Calculated properties

Boltzmann equation in r2SCAN+rVV10 gives Ge3Te4 (C2/m, No. 12) (temperature: 300) a r2SCAN average phonon linewidth-to-frequency ratio at room temperature of 4.1 % and a r2SCAN coherence fraction κC/(κP + κC) at room temperature of 6.69 %.

PBEsol predicts that NaRbK2OI2 (I4mm) (remark: doubtful) has a mean electronic dielectric constant ε∞ of 3.155 and a direction-averaged n(0) of 1.776.

r2SCAN+rVV10 gives CuTeSe (P213) a bulk modulus K of 66 GPa.

r2SCAN+rVV10 predicts that Fm-3m SrS(100) on Fd-3m Si(100) has a W_sep of 0.706 J/m^2, a minimum interfacial distance of 2.28 angstrom and a dipole-induced potential shift at the interface of -2.15 eV.

HSE06, with a whole hole predicts that Gd3CuO6 (P-1, No. 2) (element: O, hole: whole) has a HSE06 O K-edge energy at the first inflection point of 526.8 eV, an O K-edge first-peak energy (HSE06) of 527.11 eV, a HSE06 absorption cross section at the first O K-edge peak of 0.328 Mb and a position of the most intense feature in the oxygen K-edge spectrum with the HSE06 hybrid functional of 537.0 eV.

r2SCAN+rVV10 gives a P-6m2 tungsten carbide (11-20)/Pnma strontium carbonate (001) junction, lattice match 2 (remark: this method failed a lab check: work of separation) a W_sep of 1.25 J/m^2.

r2SCAN+rVV10 predicts that Cu2SeBr3 (C2/m) has a formation energy from the elements of -0.3 eV atom⁻¹.

EAM (force field) predicts that FeNi6 (Immm, No. 71) has a bulk modulus K of 169 GPa.

r²SCAN predicts that Sc2ZnSb4 (P-4m2, No. 115) has a formation energy from the elements of -0.6 eV atom⁻¹.

r²SCAN predicts that Ca2Al5 (C2/m, No. 12) has an elastic modulus c11 of 90.2 GPa, an elastic modulus c12 of 35.7 GPa, an elastic modulus c13 of 30.0 GPa, an elastic modulus c22 of 109 GPa, an elastic modulus c23 of 35.3 GPa and an elastic modulus c33 of 105 GPa.

r2SCAN+rVV10 gives a Fm-3m nickel(111)/F-43m gallium nitride (111)A junction a minimum interfacial distance of 1.75 angstrom and a dipole-induced potential shift at the interface of -0.816 eV.

r²SCAN predicts that Y3PtGa3Si2 (P-62m, No. 189) has a volume of 19 Å^3/atom.

r²SCAN predicts that La4CoAu2 (C2/m) has an electronic DOS at the Fermi energy of 0.89 per eV per atom.

B3LYP predicts that B7P3As2Sb2 (R3m, No. 160) has a calculated minimum direct energy gap of 2.595 eV.

r²SCAN gives the (001) surface of Ba8Sr8PbTi15O48 (Imm2) a surface formation energy of 1.0 J/m^2.

r2SCAN with HSE06 band edges gives a N-for-S substitution in Cu2BeSiS4 (I-42m, No. 121) (growth conditions giving the lowest defect formation energy) a formation energy in the 0 charge state with the Fermi level at the valence band maximum of 2.10 eV and a formation energy in the -1 charge state with the Fermi level at the valence band maximum of 2.97 eV.

r²SCAN gives IrAu5Zn6 (C2/m, No. 12) a calculated E_gap with SO coupling of 0.00 eV.

r²SCAN gives TlSc3(BO3)4 (R32, No. 155) (300 K) a 3rd-order/2nd-order force ratio in percent for thermal displacements with classical statistics of 13, a percentage contribution of four-phonon processes to the scattering of heat-carrying phonons of 10 and a percentage of κ_lat carried by phonon coherences of 20.

r²SCAN gives rhombohedral BaTiO3 (R3m) (+1.6% biaxial strain in the (0001) plane) a wavenumber of the lowest-lying optical phonon at the Brillouin zone centre (negative if imaginary) of 153.1 cm^-1.

r²SCAN gives Sc2GaS4 (Fd-3m, No. 227) a calculated bandgap of 0.0 eV.

r²SCAN predicts that PdPt3As (Cmcm, No. 63) has a formation energy from the elements of -0.2 eV atom⁻¹.

r2SCAN+rVV10 gives a film of platinum(111) on bismuth oxide (−101) a metal–substrate distance of 2.11 angstrom.

HSEsol predicts that MnAu8Cu2 (C2/m, No. 12) (ε_biax = -0.75% in the (100) plane) has a magnetization M of 0.4 μB/atom.

HSE06 predicts that a Nb-for-Zr substitution in Ca2ZrO4 (Pbam, No. 55) has a (0/+1) charge transition level above the VBM of 3.78 eV, a donor ionization energy (0/+1) of 1.69 eV, an acceptor ionization energy (-1/0) of 5.13 eV and a (-1/0) charge transition level below the CBM of 0.33 eV.